Simulation summary

We ran PET-OMat-S (machine-learned potential) on rutile O₂Sn and found that its unit cell volume is 75.76 Å³ and its number of atoms in the cell is 6.
We ran r2SCAN on hexagonal As₂MnMo (space group P6₃/mmc) and found that its unit cell volume is 135.7 Å³ and its number of atoms in the cell is 8.
When cubic SrF2 (space group Fm-3m) is calculated with SevenNet-0 (machine-learned potential), the cell volume V is 201.8 Å³ and the number of formula units Z is 4.
We ran HSE06 on OsAlO4 (space group P21/c) (remark: doubtful) and found that its conventional cell volume is 117.5 Å³, its number of atoms in the cell is 12 and its volume per atom is 9.790 Å³.
We ran MACE-MPA-0 (machine-learned potential) on orthorhombic Al₂GaP₃ (space group Imm2) and found that its unit cell volume (12 atoms) is 249.4 Å³.
When 3R-NbSe2 (space group R3m) is calculated with GFN1-xTB (tight binding) (remark: doubtful: it relaxed to a cell whose proportions differ from the given one's by over 8%), the volume of the unit cell (hexagonal axes) is 158.9 Å³ and the number of atoms in the cell is 9.
When hexagonal CrSi₂ is calculated with SCAN, the unit cell volume (9 atoms) is 103.9 Å³ and the volume per atom is 11.54 Å³.
When hexagonal Ba₄Cl₆O (space group P6₃mc) is calculated with r2SCAN+rVV10, the unit-cell volume (22 atoms) is 644.4 Å³.